1. MgGe2Se5 (Cc): r²SCAN+rVV10 magnetic moment per atom 0.00 μB/atom